Task: estimate the r2SCAN, against HSE06's band edges result for an O interstitial defect in Al<sub>2</sub>Cu<sub>2</sub>Se<sub>3</sub>S [C2, no. 5].
Answer: acceptor ionization energy 0.78 eV and energy separation between the deepest defect level and the nearest band edge 0.84 eV